First-principles data

PBEsol+DMFT run on Ni₃Se₄ (R3̄m) finished: electronic heat capacity coefficient = 8.631 mJ/(mol K²)
PBEsol+DMFT run on VCo₈ (1 1 0) surface (I4/mmm), 10.4 Å film finished: electronic heat capacity coefficient = 125.10 mJ/(mol K²)
PBEsol+DMFT run on CoCrO4 (Cmcm) finished: electronic heat capacity coefficient = 27.732 mJ/(mol K²)
PBEsol+DMFT run on PtNi3 (R-3m), +1.5% shear strain between [1-100] and [0001] finished: electronic heat capacity coefficient = 70.96 mJ/(mol K²)
PBEsol+DMFT run on TiVPtSe₆ (Cm) finished: electronic heat capacity coefficient = 44.001 mJ/(mol K²)
PBEsol+DMFT run on Ti₂Co₃Zn (P3̄m1) finished: electronic heat capacity coefficient = 18.156 mJ/(mol K²)
PBEsol+DMFT run on CdMn₂NAs (Cmcm) finished: electronic heat capacity coefficient = 68.85 mJ/(mol K²)
PBEsol+DMFT run on WTiS₂Se₂ (P3m1) finished: electronic heat capacity coefficient = 3.276 mJ/(mol K²)
PBEsol+DMFT run on Pd₄Ag₃ (I4/mmm), on the lattice of Au4Ag3 finished: electronic heat capacity coefficient = 9.863 mJ/(mol K²)
PBEsol+DMFT run on V₂TiZr₂N₅ (R3m), -0.75% uniaxial strain along [0001] finished: electronic heat capacity coefficient = 42.05 mJ/(mol K²)
PBEsol+DMFT run on Zr₃Nb₃Ir₂ (Pmm2), +2.25% shear strain between [100] and [001] finished: electronic heat capacity coefficient = 14.344 mJ/(mol K²)
PBEsol+DMFT run on Ta₄Co₇Ag (R3̄m), -3% uniaxial strain along [1-100] finished: electronic heat capacity coefficient = 51.56 mJ/(mol K²)